Calculated properties

r²SCAN+rVV10 run on melt-quenched amorphous Si0.88Zr0.12O0.88N0.75 (remark: a learned potential made the glass) finished: electronic dielectric constant = 3.49, static dielectric constant = 8.75